DFT results

formula & space group & theory & result \\
\hline
Ni$_5$Cu$_3$ & R-3m & DFT (r2SCAN) & unit cell volume (hexagonal axes, Z = 3) 259.0 Å³ \\
Nb$_3$MoCo$_3$ & P6mm & DFT (LDA) & unit cell volume 94.86 Å³; number of atoms in the cell 7 \\
1T-SnSe2 & P-3m1 & r²SCAN+D3(BJ) & unit cell volume 78.89 Å³; number of formula units Z 1 \\
NbW3Se2S6 & Pm & r²SCAN+D3(BJ) & unit cell volume 230.1 Å³; number of atoms in the cell 12 \\
MgScNO & Pmma & DFT (r2SCAN) & unit cell volume (8 atoms) 98.99 Å³ \\
AlCu$_5$ & P2/m & vdW-DF2 & unit cell volume 80.93 Å³; number of formula units Z 1; volume per atom 13.49 Å³ \\
Ti & Im-3m & DFT-PBE & unit cell volume 34.33 Å³; number of atoms in the cell 2; volume per atom 17.17 Å³ \\
sulfohalite (Na$_6$(SO$_4$)$_2$ClF) & - & hybrid DFT (HSE06) & unit cell volume (Z = 4) 1030 Å³ \\
tetragonal Ag₂MgSiTe₄ & I4̄2m, #121 & hybrid DFT (HSE06) & unit cell volume 502.6 Å³; number of atoms in the cell 16 \\
Ti$_3$Pt$_3$Sn$_2$Si & P3m1 & DFT (r2SCAN) & unit cell volume 169.0 Å³; number of atoms in the cell 9; volume per atom 18.78 Å³ \\
NiMo$_2$O$_7$ & P-3 & r²SCAN+U+rVV10 & unit cell volume (20 atoms) 249.0 Å³ \\
Ba$_3$Ge$_{15}$Si$_8$ & P4$_2$/mmc & DFT (r2SCAN) & unit cell volume (52 atoms) 1221 Å³ \\
HgZn$_3$S$_3$Te & Cm & Stillinger-Weber (force field) & unit cell volume 369.2 Å³; number of formula units Z 2 \\
GeHf$_3$O$_8$ & P2/m & DFT-PBE & unit cell volume 287.8 Å³; number of atoms in the cell 24 \\
Zr$_4$Co$_7$Sn$_4$ & R3m & DFT (r2SCAN) & unit cell volume (hexagonal axes) 723.6 Å³; number of formula units Z 3 \\
Na$_3$Pa$_2$NpTe$_6$ & C2/m & r²SCAN+rVV10 & unit cell volume (Z = 2) 760.8 Å³ \\